DFT results

Task: estimate the r2SCAN+rVV10 result for K2TlCl3 in Immm.
Answer: theoretical density 3.48 g/cc, formation energy ΔEcp relative to the most competing phases 13 meV/atom and E_coh per atom 3.27 eV per atom

Task: estimate the WC result for InRh2Ti in Fm-3m.
Answer: density of states N(E) averaged over approximately EF ± 0.2 eV 0.930 states/eV per atom and ⟨vF⟩ 2.474 10⁵ m/s